r2SCAN+rVV10 gives CuGeSe3 (C2/m) (remark: metallic, and in good metals electrons carry most of the heat) a bulk over shear modulus of 1.80, a longitudinal sound speed of 3.34 km/s, a transverse sound speed of 1.88 km/s, a mean sound speed of 2.10 km/s, a Debye temperature of 220 K and a minimum lattice thermal conductivity of 0.49 W/(m K). GGA-PBEsol predicts that L10 FePt (pressure: 6 GPa) (remark: without LO-TO splitting) has a highest zone-center phonon of 253 cm⁻¹. AM05 gives Ga4B2P5Sb (P3m1) a density of states within about 0.4 eV of the Fermi level of 0.120 states/eV per atom. r2SCAN+rVV10 with HSE06 band edges predicts that Sn on Se's site in α-SnSe (Pnma) has an emission width at 300 K (hole capture at charge -1) of 0.21 eV. r²SCAN gives Ca3PuO6 (R-3) a magnetisation of 0.16 T. r²SCAN predicts that LaAg2Zn4 (I4/mmm) has a formation energy of -0.25 eV per atom. r2SCAN+SOC gives electrons in LaAgTiO4 (P4/nmm) a highest power factor over relaxation time (300 K) of 3.7 ×10¹⁰ W/(m K² s), a highest power factor over relaxation time (600 K) of 8.3 ×10¹⁰ W/(m K² s) and a highest power factor over relaxation time (900 K) of 13 ×10¹⁰ W/(m K² s). r2SCAN+rVV10 gives CsHgScSe3 (Cmcm) a volume of 29.1 Å³ per atom. r2SCAN+rVV10 predicts that Ba2VSe4 (P21/m) (at 300 K) has a lattice thermal conductivity of 1.0 W/(m K), an isotopically pure lattice thermal conductivity of 1.0 W/(m K), a lattice thermal conductivity in 100 nm grains of 0.85 W/(m K), a lattice thermal diffusivity of 0.76 mm²/s, an isochoric heat capacity of 1.32 MJ/(m³ K) and a heat capacity weighted anharmonic linewidth percent of frequency of 2.3. r²SCAN gives Pd3Si (C2/m) an elastic constant (C44) of 39.0 GPa, an elastic constant (C55) of 67.9 GPa, an elastic constant (C66) of 62.9 GPa, an elastic constant (C15) of 1.1 GPa, an elastic constant (C25) of -11.4 GPa and an elastic constant (C35) of -4.6 GPa. r2SCAN+rVV10 predicts that Sr5LaTe6 (C2/m) has a bulk modulus of 40 GPa. r2SCAN+rVV10 gives C18H12Fe2O7S (P-1) an electrons per atom (filled shells, Fe 3d) of 6.8, a band centre from the valence band top (filled shells, Fe 3d) of -1.88 eV, an electrons per atom (filled shells, H 1s) of 0.7, a band centre from the valence band top (filled shells, H 1s) of -5.86 eV, an electrons per atom (filled shells, C 2p) of 2.6 and a band centre from the valence band top (filled shells, C 2p) of -5.33 eV. Boltzmann equation in r2SCAN, with Mg's mass set to 65.4 predicts that MgGeO3 ilmenite (temperature: 300, mass of: Mg, mass: 65.4) has a mean lattice thermal conductivity at 300 K by the Boltzmann equation in r2SCAN, with one element's mass changed of 15.29 W/(m K), a lattice thermal conductivity in its best direction at 300 K by the Boltzmann equation in r2SCAN, with one element's mass changed of 15.99 W/(m K), a lattice thermal conductivity in its worst direction at 300 K by the Boltzmann equation in r2SCAN, with one element's mass changed of 13.88 W/(m K), a ratio of the best direction's lattice thermal conductivity to the worst's at 300 K by the Boltzmann equation in r2SCAN, with one element's mass changed of 1.15, a mean lattice thermal conductivity with one isotope of each element at 300 K by the Boltzmann equation in r2SCAN, with one element's mass changed of 15.76 W/(m K) and a mean width of the phonons, as a share of their frequency, at 300 K by the Boltzmann equation in r2SCAN, with one element's mass changed of 1.34 %. r2SCAN+rVV10 gives Be2(AsO4)(OH)·2H2O (P21/c) a rms displacement at 298 K (As, a) of 0.093 Å, a rms displacement at 298 K (As, b) of 0.085 Å, a rms displacement at 298 K (As, c) of 0.087 Å, a rms displacement at 298 K (O, a) of 0.123 Å, a rms displacement at 298 K (O, b) of 0.119 Å and a rms displacement at 298 K (O, c) of 0.127 Å. r²SCAN gives orthorhombic EuNbO3 a quadrupole coupling size (Nb) of 4.96 MHz and a highest NQR line (Nb) of 0.823 MHz. r²SCAN predicts that Cu3Ag (P-1) has a states at the Fermi level of 0.27 per eV per atom. GGA-PBEsol gives 21R-SiC (R3m) ([1-100], [11-20] shear strain component = +4.5%) an electron effective mass of 0.42 electron masses. As measured, unstrained SiC (alpha, wurtzite, P63mc) has an electron mass of 0.6 m_e (300 K). HSE06 predicts that Sr2GeO2Te2 (C2/m) (at 3 GPa) has a theoretical smallest direct gap of 1.516 eV. r²SCAN gives the ScPo (10-10) surface (P63/mmc) a surface energy of 0.52 J/m². r²SCAN predicts that Sr3In4Al2 (C2/m) has a formation energy of -0.47 eV per atom. optB88-vdW gives the FeCo8Ni3 (10-10) surface (P-31m) (slab thickness = 7.4 Å) a density of states within about 0.2 eV of the Fermi level of 1.224 states/eV per atom, a spin polarisation near the Fermi level of -79.95 % and a largest spin moment on one atom of 2.550 μB. r2SCAN+rVV10 predicts that MnTeS (P2/m) has a layer thickness between outermost nuclei of 3.57 Å, a layer spacing in the crystal of 6.05 Å and a shortest contact between layers of 3.40 Å. HSE06 predicts that InGa4Sb3P2 (Imm2) has a hole mass (harmonic mean over directions) of 0.115 m_e and an energy of mixing from InGa4Sb5 and InGa4P5 in the Imm2 structure of 51.08 meV/atom. r²SCAN predicts that Na4Ga3Ge3O12(BH4) (P-43n) has a mean phonon frequency (Na) of 188 cm-1, a mean phonon frequency (Ga) of 254 cm-1, a mean phonon frequency (Ge) of 303 cm-1, a mean phonon frequency (H) of 1274 cm-1, a mean phonon frequency (B) of 565 cm-1 and a mean phonon frequency (O) of 473 cm-1. r²SCAN predicts that CaBa4Se3S2 (Cm) (remark: without LO-TO splitting) has a highest zone-center phonon of 217 cm⁻¹. r²SCAN gives BaGaTeO6 (P-31c) a states at the Fermi level per eV per atom of its element (Ba 5d) of 0.056, a states at the Fermi level per eV per atom of its element (Ga 4s) of 0.00, a states at the Fermi level per eV per atom of its element (Ga 4p) of 0.007, a states at the Fermi level per eV per atom of its element (Te 5s) of 0.001, a states at the Fermi level per eV per atom of its element (Te 5p) of 0.003 and a states at the Fermi level per eV per atom of its element (O 2p) of 1.00. r²SCAN predicts that Sc2Ir3Ge (R-3m) has a states at the Fermi level of 0.61 per eV per atom. r²SCAN predicts that the Zr4RhIr (110) surface (I422) (terminated by a half-occupied layer of Zr over Zr) has a work function of 3.08 eV. r2SCAN+rVV10 gives Bi (0001) deposited on Zr-ended ZrB2 (0001) a work of separation of 1.68 J/m², a contact angle of 0 degrees and a spacing of 2.53 Å. r²SCAN predicts that BaSrHgGe (F-43m) (keeping the BaSrHgSn lattice) has a mean distance to the nearest neighbour of 3.575 Å and a mean distance from the Ge site to its 8 nearest neighbours of 3.575 Å. MACE-MPA-0+D3(BJ) (machine-learned potential) gives CdAlSbSe (R3m) (-2% biaxial strain parallel to (0001)) an energy relative to the unstrained cell of 6.386 meV/atom and a mean in-plane stress, positive in tension of -1.843 GPa. r²SCAN predicts that Sr2SnSe3F2 (Pnma) has an energy above hull of 0.0 meV/atom, a cohesive energy of 4.38 eV/atom, a density of 5.14 g/cm³ and a formation energy with spin-orbit coupling of -2.352 eV/atom.